Calculated properties

* Cs<sub>2</sub>Al<sub>2</sub>Si<sub>3</sub>O<sub>10</sub> (Fdd2, no. 43): r²SCAN (remark: signs depend on the cell's orientation) ionic Pockels coefficient r33 0.80 pm/V, ionic Pockels coefficient r23 -0.60 pm/V, ionic Pockels coefficient r13 0.52 pm/V, ionic Pockels coefficient r42 0.24 pm/V, ionic Pockels coefficient r51 -0.08 pm/V
* Ga2Se2S (Cc): r²SCAN (remark: signs depend on the cell's orientation) ionic Pockels coefficient r33 1.81 pm/V, ionic Pockels coefficient r13 -1.58 pm/V, ionic Pockels coefficient r51 -0.48 pm/V, ionic Pockels coefficient r23 -0.51 pm/V, ionic Pockels coefficient r42 -0.12 pm/V, ionic Pockels coefficient r11 0.78 pm/V
* calcium aluminum oxide Ca<sub>2</sub>Al<sub>2</sub>O<sub>5</sub> (Ima2, no. 46): r²SCAN (remark: signs depend on the cell's orientation) ionic Pockels coefficient r33 -0.95 pm/V, ionic Pockels coefficient r13 0.36 pm/V, ionic Pockels coefficient r51 0.04 pm/V, ionic Pockels coefficient r23 0.01 pm/V, ionic Pockels coefficient r42 -0.04 pm/V
* yttrium tungsten nitride YWN<sub>3</sub> (R3c, no. 161): r²SCAN (remark: signs depend on the cell's orientation) ionic Pockels coefficient r33 10.5 pm/V, ionic Pockels coefficient r51 10.5 pm/V, ionic Pockels coefficient r13 4.29 pm/V, ionic Pockels coefficient r22 3.71 pm/V